Within AM05, LaSeF (lanthanum fluoroselenide) in R-3m is found to have a hole mass (harmonic mean over directions) of 0.702 m_e.
Within DFT-PBEsol, Pb2SSe in P3m1 is found to have a hole mass (harmonic mean over directions) of 0.301 m_e.
Within SCAN+rVV10, TiGeO4 in I41/amd (on the lattice of ZrGeO4) is found to have a hole mass (harmonic mean over directions) of 2.470 m_e.